We ran HSE06+D3 on ZnBeTe2 (space group I-42d) and found that its calculated band gap is 2.68 eV.